Simulation summary

r2SCAN with HSE06 band edges gives VRh3 on N-terminated diamond(110) (remark: this method failed its lab check) an E_c − E_F at the interface of 2.08 eV and an E_F − E_v at the interface of 3.21 eV. r2SCAN meta-GGA gives Zr4Si3Sb5 [P-4m2, #115] a reflectivity at 450 nm of 53 %, a reflectivity at 550 nm of 54 %, a reflectivity at 633 nm of 50 % and a reflectivity at 650 nm of 49 %. r2SCAN+rVV10 predicts that Sn(110) (I41/amd) grown on PbSe(110) (Fm-3m) has a shortest interfacial contact distance of 2.72 Å. r2SCAN + spin-orbit coupling gives ZnCu2GeSe2S2 [Pmn21, #31] (remark: The undoped crystal's own electrons and holes change the coefficient by 10 μV/K or more up to 10¹⁸ per cm³ at 600 K and up to 10¹⁹ at 900 K, and the second set's often at heavier doping and lower temperature too. Those values, of which some even have their sign reversed, hang on the gap, and on giving electrons and holes the same relaxation time. r2SCAN usually makes a gap too narrow. HSE06 gives these bands a gap of 1.45 eV) an undoped electrical conductivity over relaxation time at 600 K of 0.0084 ×10¹⁸ per Ω m s and an undoped electrical conductivity over relaxation time at 900 K of 0.11 ×10¹⁸ per Ω m s. r2SCAN meta-GGA predicts that Cd on the Au site (11-fold site) in Ag7Au4 [P-6m2, #187] (site fraction 1/16) has an a-axis length of 9.119 Å, a unit-cell edge length c of 2.824 Å, an average distance from the impurity site to the 11 nearest atoms of 2.864 Å and an atomic volume change ΔΩ/Ω_0 of 0.248 %. r2SCAN+rVV10 with HSE06 band edges gives a vacancy on the Ge sublattice in ZrGeTe4 [Cmc21, #36] a (0/-) defect level above the top of the valence band of 0.49 eV, a (0/-) defect level below the bottom of the conduction band of 0.25 eV, a (-/2-) defect level above the top of the valence band of 0.59 eV and a (-/2-) defect level below the bottom of the conduction band of 0.16 eV. r2SCAN meta-GGA gives ordered Pt2Ge0.5Si0.5 [P4/mmm, #123] a real part of the relative permittivity at 633 nm of -6.2 and an imaginary relative permittivity (2nk) at 633 nm of 17. r2SCAN meta-GGA gives CoY4Si2 [I4/mmm, #139] a highest magnetic moment on any atom of 1.47 μ_B, a saturation magnetization of 0.00 T, an abs((N_↑ − N_↓)/(N_↑ + N_↓)) at E_F of 0.00 % and an energy of the lowest non-ferromagnetic order relative to the ferromagnetic state of -5 meV per magnetic atom.